First-principles data

Y2Fe2CSi2 in C2/m, neutral Y-on-Fe antisite, 28-atom cell, from the pure elements
functional: r²SCAN
defect formation energy: 3.76 eV

Hf2N in Pnnm, neutral N vacancy, 24-atom cell, N-rich
functional: PET-OMAD-S (machine-learned potential)
defect formation energy: 4.28 eV

SnGe₂Si₃N₈ in Imm2, no. 44, neutral N vacancy (V_N) (next to 2 Ge and 2 Si), 28-atom cell, from the pure elements
functional: PET-OMat-S+D3(BJ) (machine-learned potential)
defect formation energy: 3.36 eV

In2Al3P2As3 in C2, neutral P interstitial, 30-atom cell, from the pure elements
functional: r2SCAN+D4
defect formation energy: 2.95 eV

TiMoS₂Se₂ in Pm, no. 6, neutral Ti on the Mo site (Ti_Mo) (next to 5 S and 1 Se), 24-atom cell, from the pure elements
functional: rVV10
defect formation energy: -0.73 eV

YZrZn in Cmcm, no. 63, neutral Zn vacancy (V_Zn), 36-atom cell, from the pure elements
functional: PET-OMat-S (machine-learned potential)
defect formation energy: 1.33 eV

YZr₃N₄ in C2/m, no. 12, neutral N vacancy (V_N), N-rich
functional: r²SCAN
defect formation energy: 3.86 eV

Sc₆O in P-31m, no. 162, neutral Sc vacancy (V_Sc), 28-atom cell, Sc-rich
functional: PET-OMat-S (machine-learned potential)
defect formation energy: 1.91 eV

Ca3YSc8O16 in Pm, neutral O vacancy, O-rich
functional: r²SCAN
defect formation energy: 6.87 eV

In5As3Se3 in Pmm2, neutral Se vacancy, Se-rich
functional: r²SCAN
defect formation energy: 1.45 eV

titanium(IV) sulfide (TiS₂) in R-3m, no. 166, neutral S vacancy (V_S), S-rich
functional: r2SCAN+rVV10
defect formation energy: 1.54 eV

InAl3AsSb3 in Pm, neutral Sb vacancy (next to 2 Al and 2 In), 32-atom cell, from the pure elements
functional: r2SCAN+D4
remark: doubtful
defect formation energy: 2.45 eV